Simulation summary

When CoAsS (Pca21) is calculated with r2SCAN + spin-orbit coupling (remark: The undoped crystal's own electrons and holes change the coefficient by 10 μV/K or more up to 10¹⁸ per cm³ at 900 K, and the second set's often at heavier doping and lower temperature too. Those values hang on the gap, and on giving electrons and holes the same relaxation time. r2SCAN usually makes a gap too narrow. HSE06 gives these bands a gap of 1.73 eV), the thermopower S (undoped, a direction, 600 K) is 468 μV/K, the thermopower S (undoped, a direction, 900 K) is 175 μV/K, the b-axis Seebeck coefficient αb (undoped, T = 600 K) is 394 μV/K, the b-axis Seebeck coefficient αb (undoped, T = 900 K) is 116 μV/K, the c-axis Seebeck coefficient αc (undoped, T = 600 K) is 395 μV/K and the c-axis Seebeck coefficient αc (undoped, T = 900 K) is 102 μV/K.
We ran r²SCAN on Al1 Ni14 Ta1 (P4/mmm) and found that its net μ_spin (SOC) is 6.36 μB per formula unit.
When Au4 In2 Sb1 Sn1 (Fmmm) is calculated with r²SCAN, the abs. cross section per particle volume (small sphere in water, 400–700 nm) is 7.2 μm²/μm³ and the abs. cross section per particle volume (small sphere in water, 700–1350 nm) is 2.1 μm²/μm³.
When AgCoF6 (P-1) is calculated with r2SCAN+U+rVV10, the shear modulus G is 20.8 GPa, the elastic modulus is 52.7 GPa, the Poisson's ratio (μ) is 0.27, the mass density is 4.65 g/cc, the K is 35.1 GPa and the elastic anisotropy index Aᵁ is 4.9.
When Al2 Ir1 Mn1 (I4/mmm) is calculated with r²SCAN, the modulus of the aluminum nuclear quadrupole coupling e²Qq/h is 1.70 MHz and the Al NQR frequency ν_NQR (highest line) is 0.511 MHz.
When C1 Ge2 Sc2 Y2 (I4/mmm) is calculated with r²SCAN, the αs (opaque sample) is 53 %, the T_lum (film thickness 10 nm) is 25 %, the width of the hyperbolic region is 0.00 eV and the average imaginary part of the interband relative permittivity (800–2500 nm) is 19.
We ran r2SCAN+rVV10 on the 1T-PdTe2 (0001)/hexagonal Ru (0001) interface, fit 2 and found that its work of separation is 2.51 J m⁻², its shortest interatomic distance across the interface is 2.56 Å and its contact potential difference Φ(PdTe2) − Φ(Ru) is -0.282 eV.
When a substitutional Bi impurity at the Si site in Pd13 Si2 (P-1) (1-in-4 replacement) is calculated with vdW-DF2, the D(E) averaged from about 0.4 eV below to about 0.4 eV above EF is 0.884 states/eV per atom.